intermetallic CaIrPdSn₂ (P4/nmm) / r²SCAN / interband contribution to ε2 at 3 eV: 6.9 / interband contribution to ε2 at 5 eV: 6.2
Ca5In6 (Immm) / r²SCAN / interband contribution to ε2 at 3 eV: 7.6 / interband contribution to ε2 at 5 eV: 4.4
intermetallic Sc₅ZnAl₄ (P4/mmm) / r²SCAN / interband contribution to ε2 at 0.5 eV: 17 / interband contribution to ε2 at 0.75 eV: 12 / interband contribution to ε2 at 1 eV: 16 / interband contribution to ε2 at 1.25 eV: 23 / interband contribution to ε2 at 1.5 eV: 33 / interband contribution to ε2 at 2 eV: 28
gold bismuth antimonide Au₃Bi₅Sb (P31m) / r2SCAN+rVV10 / interband contribution to ε2 at 0.5 eV: 70 / interband contribution to ε2 at 0.75 eV: 80 / interband contribution to ε2 at 1 eV: 81 / interband contribution to ε2 at 1.25 eV: 63 / interband contribution to ε2 at 1.5 eV: 36 / interband contribution to ε2 at 2 eV: 22
Ba2PtAuN (P4/mmm) / r2SCAN+rVV10 / interband contribution to ε2 at 3 eV: 3.2 / interband contribution to ε2 at 5 eV: 5.6
Mg3AgAu5 (P63/mcm) / r²SCAN / interband contribution to ε2 at 0.5 eV: 83 / interband contribution to ε2 at 0.75 eV: 73 / interband contribution to ε2 at 1 eV: 45 / interband contribution to ε2 at 1.25 eV: 26 / interband contribution to ε2 at 1.5 eV: 17 / interband contribution to ε2 at 2 eV: 8.5
platinum copper bismuth antimonide Pt₇CuBi₂Sb₂ (I4/mmm) / r²SCAN / interband contribution to ε2 at 3 eV: 13 / interband contribution to ε2 at 5 eV: 5.6
CoPt3 (Cmmm) / r²SCAN / interband contribution to ε2 at 3 eV: 12 / interband contribution to ε2 at 5 eV: 5.8